Simulation summary

1. AlAsBi4In4 (space group No. 160): PET-MAD-S 1.6+D3(BJ) (machine-learned potential) volume of the unit cell (hexagonal axes) 1033 Å³, number of formula units Z 3